DFT results

Y3NbO7 (C222_1, No. 20), p-type transport / r2SCAN + spin-orbit coupling / Seebeck coefficient α for a doping density of 1e+18/cm³ at 900 K: 763 μV K⁻¹ / Seebeck coefficient α for a doping density of 1e+19/cm³ at 900 K: 565 μV K⁻¹ / Seebeck coefficient α for a doping density of 1e+20/cm³ at 900 K: 368 μV K⁻¹ / Seebeck coefficient α for a doping density of 1e+21/cm³ at 900 K: 184 μV K⁻¹